First-principles data

r²SCAN+SOC predicts that HfTi<sub>2</sub>Pd<sub>4</sub>As<sub>4</sub> (No. 6) (remark: The undoped crystal's own electrons and holes change the coefficient by 10 μV/K or more up to 10²⁰ per cm³ at 300 K, up to 10²¹ at 600 K and up to 10²¹ at 900 K, and the second set's often at heavier doping and lower temperature too. Those values, of which some even have their sign reversed, hang on the overlap, and on giving electrons and holes the same relaxation time. r2SCAN can close a real gap. HSE06 gives these bands no gap) has a σ/τ (undoped, best-conducting axis, 300 K) of 20 ×10¹⁸ per Ω m s, a σ/τ (undoped, best-conducting axis, 600 K) of 24 ×10¹⁸ per Ω m s, a σ/τ (undoped, best-conducting axis, 900 K) of 30 ×10¹⁸ per Ω m s, an undoped electrical conductivity over relaxation time along the second principal axis at 300 K of 15 ×10¹⁸ per Ω m s, an undoped electrical conductivity over relaxation time along the second principal axis at 600 K of 20 ×10¹⁸ per Ω m s and an undoped electrical conductivity over relaxation time along the second principal axis at 900 K of 25 ×10¹⁸ per Ω m s. r²SCAN+SOC predicts that SrAu<sub>2</sub>O<sub>4</sub> (No. 88) has an intrinsic σ/τ along the a axis at 900 K of 0.00010 ×10¹⁸ per Ω m s and an undoped electrical conductivity over relaxation time along the c axis at 900 K of 0.00011 ×10¹⁸ per Ω m s. r²SCAN+SOC predicts that AgCuIn2S4 (I-42m) (remark: The undoped crystal's own electrons and holes change the coefficient by 10 μV/K or more up to 10¹⁹ per cm³ at 600 K and up to 10²⁰ at 900 K, and the second set's often at heavier doping and lower temperature too. Those values, of which some even have their sign reversed, hang on the gap, and on giving electrons and holes the same relaxation time. r2SCAN usually makes a gap too narrow. HSE06 gives these bands a gap of 1.09 eV) has a σ/τ (undoped, 300 K) of 0.0051 ×10¹⁸ per Ω m s, a σ/τ (undoped, 600 K) of 0.25 ×10¹⁸ per Ω m s and a σ/τ (undoped, 900 K) of 1.1 ×10¹⁸ per Ω m s. r²SCAN+SOC predicts that Cu<sub>2</sub>SnS<sub>3</sub> (No. 36) (remark: The undoped crystal's own electrons and holes change the coefficient by 10 μV/K or more up to 10¹⁹ per cm³ at 300 K, up to 10²⁰ at 600 K and up to 10²⁰ at 900 K, and the second set's often at heavier doping and lower temperature too. Those values, of which some even have their sign reversed, hang on the gap, and on giving electrons and holes the same relaxation time. r2SCAN usually makes a gap too narrow. HSE06 gives these bands a gap of 0.70 eV) has a σ/τ (undoped, 300 K) of 0.51 ×10¹⁸ per Ω m s, a σ/τ (undoped, 600 K) of 1.7 ×10¹⁸ per Ω m s and a σ/τ (undoped, 900 K) of 3.2 ×10¹⁸ per Ω m s. r²SCAN+SOC predicts that rhombohedral Bi (R-3m) (remark: The undoped crystal's own electrons and holes change the coefficient by 10 μV/K or more up to 10¹⁹ per cm³ at 300 K, up to 10²⁰ at 600 K and up to 10²⁰ at 900 K, and the second set's often at heavier doping and lower temperature too. Those values, of which some even have their sign reversed, hang on the overlap, and on giving electrons and holes the same relaxation time. r2SCAN can close a real gap. HSE06 gives these bands no gap) has a σ/τ (undoped, 300 K) of 4.7 ×10¹⁸ per Ω m s, a σ/τ (undoped, 600 K) of 11 ×10¹⁸ per Ω m s and a σ/τ (undoped, 900 K) of 20 ×10¹⁸ per Ω m s. r²SCAN+SOC gives CuNb<sub>3</sub>O<sub>8</sub> (No. 14) (remark: The undoped crystal's own electrons and holes change the coefficient by 10 μV/K or more up to 10¹⁹ per cm³ at 600 K and up to 10²⁰ at 900 K, and the second set's often at heavier doping and lower temperature too. Those values, of which some even have their sign reversed, hang on the gap, and on giving electrons and holes the same relaxation time. r2SCAN usually makes a gap too narrow. HSE06 gives these bands a gap of 1.76 eV; The holes are so heavy that they may hop rather than move in bands, which the calculation assumes) a σ/τ (undoped, 600 K) of 0.0026 ×10¹⁸ per Ω m s and a σ/τ (undoped, 900 K) of 0.047 ×10¹⁸ per Ω m s. r²SCAN+SOC gives monoclinic NiP<sub>2</sub> (remark: The undoped crystal's own electrons and holes change the coefficient by 10 μV/K or more up to 10¹⁹ per cm³ at 600 K and up to 10²⁰ at 900 K, and the second set's often at heavier doping and lower temperature too. Those values, of which some even have their sign reversed, hang on the gap, and on giving electrons and holes the same relaxation time. r2SCAN usually makes a gap too narrow) a σ/τ (undoped, 300 K) of 0.00072 ×10¹⁸ per Ω m s, a σ/τ (undoped, 600 K) of 0.21 ×10¹⁸ per Ω m s and a σ/τ (undoped, 900 K) of 1.7 ×10¹⁸ per Ω m s. HSE06+SOC predicts that ordered Mg<sub>0.5</sub>Hg<sub>0.5</sub>Se<sub>0.5</sub>S<sub>0.5</sub> (No. 160) has an intrinsic σ/τ along the a axis at 600 K of 7.8e-05 ×10¹⁸ per Ω m s, an intrinsic σ/τ along the a axis at 900 K of 0.0054 ×10¹⁸ per Ω m s, an undoped electrical conductivity over relaxation time along the c axis at 600 K of 4.3e-05 ×10¹⁸ per Ω m s and an undoped electrical conductivity over relaxation time along the c axis at 900 K of 0.0032 ×10¹⁸ per Ω m s. r²SCAN+SOC gives Ca<sub>2</sub>AsI (No. 166) a σ/τ (undoped, 900 K) of 0.00023 ×10¹⁸ per Ω m s. HSE06+SOC gives AlB2-type MgB2 (P6/mmm) an intrinsic σ/τ along the a axis at 300 K of 1100 ×10¹⁸ per Ω m s, an intrinsic σ/τ along the a axis at 600 K of 1100 ×10¹⁸ per Ω m s, an intrinsic σ/τ along the a axis at 900 K of 1100 ×10¹⁸ per Ω m s, an undoped electrical conductivity over relaxation time along the c axis at 300 K of 1100 ×10¹⁸ per Ω m s, an undoped electrical conductivity over relaxation time along the c axis at 600 K of 1100 ×10¹⁸ per Ω m s and an undoped electrical conductivity over relaxation time along the c axis at 900 K of 1100 ×10¹⁸ per Ω m s. r²SCAN+SOC gives Ba<sub>3</sub>In<sub>2</sub>O<sub>6</sub> (No. 139) an intrinsic σ/τ along the a axis at 900 K of 0.0024 ×10¹⁸ per Ω m s and an undoped electrical conductivity over relaxation time along the c axis at 900 K of 0.00036 ×10¹⁸ per Ω m s. HSE06+SOC predicts that β-MoGe<sub>2</sub> has an intrinsic σ/τ along the a axis at 300 K of 69 ×10¹⁸ per Ω m s, an intrinsic σ/τ along the a axis at 600 K of 71 ×10¹⁸ per Ω m s, an intrinsic σ/τ along the a axis at 900 K of 74 ×10¹⁸ per Ω m s, an undoped electrical conductivity over relaxation time along the c axis at 300 K of 88 ×10¹⁸ per Ω m s, an undoped electrical conductivity over relaxation time along the c axis at 600 K of 91 ×10¹⁸ per Ω m s and an undoped electrical conductivity over relaxation time along the c axis at 900 K of 100 ×10¹⁸ per Ω m s.